## Ba4AsI5 (Immm)
DFT (PBEsol) results
unit cell volume: 893.5 Å³
number of atoms in the cell: 20

## Cu2Ga2Se3S (C2)
r²SCAN+rVV10 results
unit cell volume (16 atoms): 331.0 Å³

## ScMgAg (P4/mmm)
r2SCAN meta-GGA results
volume of the conventional unit cell: 123.8 Å³
number of atoms in the cell: 6

## MgZnSnO4 (Imma)
DFT (PBEsol) results
cell volume (28 atoms): 321.8 Å³

## Ba2Sr4N3H3 (C2/m)
r²SCAN+rVV10 results
cell volume (Z = 2): 487.0 Å³

## CeYO2S (P3m1)
r2SCAN meta-GGA results
volume of the unit cell: 88.65 Å³
number of formula units Z: 1

## RbNiAlF7 (P4mm)
r2SCAN meta-GGA results
cell volume (10 atoms): 133.8 Å³

## TiNbCN (Pmm2)
TM results
cell volume V: 42.85 Å³
number of formula units Z: 1

## Ta4Ir3 (P6/mmm)
MACE-MPA-0 (machine-learned potential) results
conventional cell volume (Z = 1): 116.8 Å³

## CaN6 (Fddd)
HSE06 hybrid DFT results
cell volume V (56 atoms): 754.0 Å³
volume per atom: 13.46 Å³

## Nd2ScInO6 (P31m)
r²SCAN+rVV10 results
unit cell volume (Z = 3): 440.1 Å³

## Ca4SbTe3 (Pm-3m)
r2SCAN meta-GGA results
cell volume (Z = 1): 259.9 Å³

## VTaC2 (P4/mmm)
DFT (PBEsol) results
volume of the conventional unit cell: 40.10 Å³
number of atoms in the cell: 4

## cubic potassium tantalum oxide
DFT (PBEsol) results
unit cell volume: 63.53 Å³
number of formula units Z: 1

## Rb2PbZnF6 (Fm-3m)
BEEF-vdW results
cell volume (40 atoms): 754.9 Å³

## CdZn2OTe2 (Imm2)
SevenNet-l3i5 (machine-learned potential) results
remark: doubtful: it relaxed to a cell whose proportions differ from the given one's by over 8%
unit cell volume (12 atoms): 291.0 Å³